First-principles data

Task: estimate the SevenNet-0 (machine-learned potential) result for RbBiO2 (rubidium bismuth oxide) in C2/c, no. 15.
Answer: cell volume (Z = 4) 368.8 Å³

Q: What does r2SCAN give for intermetallic TaFeNi in Imma, no. 74?
A: The cell volume (Z = 4) is 156.2 Å³.

Q: What does PET-MAD-S 1.6 (machine-learned potential) give for Au7Sn in Fm-3m?
A: The volume of the unit cell is 589.1 Å³ and the number of atoms in the cell is 32.

Task: estimate the PBE result for intermetallic MnFe3 in Pmm2, no. 25.
Answer: conventional cell volume 41.60 Å³, number of atoms in the cell 4 and volume per atom 10.40 Å³